At the PET-OMat-S+D3(BJ) (machine-learned potential) level, K2Li2HfS4 [C2/m, no. 12] shows a unit cell volume (Z = 2) of 369.6 Å³.
At the DFT (LDA) level, GaAl2N3 [Immm] shows a unit cell volume (12 atoms) of 101.7 Å³.